Computed values

- ordered Sn0.875Ge0.125O2 (Immm): r2SCAN + SOC thermoelectric power of the undoped crystal at 900 K -822 μV/K
- CuTaF6 (R-3): r2SCAN + SOC (remark: The undoped crystal's own electrons and holes change the coefficient by 10 μV/K or more up to 10¹⁹ per cm³ at 900 K, and the second set's often at heavier doping and lower temperature too. Those values hang on the gap, and on giving electrons and holes the same relaxation time. r2SCAN usually makes a gap too narrow. HSE06 gives these bands a gap of 2.69 eV; The holes are so heavy that they may hop rather than move in bands, which the calculation assumes) thermoelectric power of the undoped crystal at 600 K 328 μV/K, thermoelectric power of the undoped crystal at 900 K 228 μV/K
- CaAu2GeSe4 (I222): r2SCAN + SOC (remark: The undoped crystal's own electrons and holes change the coefficient by 10 μV/K or more up to 10¹⁸ per cm³ at 900 K, and the second set's often at heavier doping and lower temperature too. Those values hang on the gap, and on giving electrons and holes the same relaxation time. r2SCAN usually makes a gap too narrow. HSE06 gives these bands a gap of 1.52 eV) thermoelectric power of the undoped crystal at 600 K -159 μV/K, thermoelectric power of the undoped crystal at 900 K -94 μV/K
- Ba2PdO3 (Immm): HSE06 + SOC thermoelectric power of the undoped crystal at 900 K -692 μV/K
- CdAlSbTe (R3m): r2SCAN + SOC thermoelectric power of the undoped crystal at 900 K -420 μV/K
- Ba2CaSnSe4 (P2/m): r2SCAN + SOC undoped Seebeck coefficient along the best-conducting direction at 900 K -582 μV/K, 900 K undoped thermopower along the axis of second-highest σ -360 μV/K, intrinsic thermopower along the third most conductive direction at 900 K -554 μV/K
- ordered ZnTe0.5Se0.5 (R3m): HSE06 + SOC intrinsic a-axis thermopower at 600 K -267 μV/K, intrinsic a-axis thermopower at 900 K -209 μV/K, undoped c-axis Seebeck coefficient at 600 K -1022 μV/K, undoped c-axis Seebeck coefficient at 900 K -717 μV/K
- Hg2CdTe2Se (Cmc2_1): r2SCAN + SOC (remark: The undoped crystal's own electrons and holes change the coefficient by 10 μV/K or more up to 10¹⁹ per cm³ at 300 K, up to 10²⁰ at 600 K and up to 10²⁰ at 900 K, and the second set's often at heavier doping and lower temperature too. Those values, of which some even have their sign reversed, hang on the gap, and on giving electrons and holes the same relaxation time. r2SCAN can close a real gap. HSE06 gives these bands a gap of 0.25 eV) undoped c-axis Seebeck coefficient at 300 K -92 μV/K, undoped c-axis Seebeck coefficient at 600 K -87 μV/K, undoped c-axis Seebeck coefficient at 900 K -84 μV/K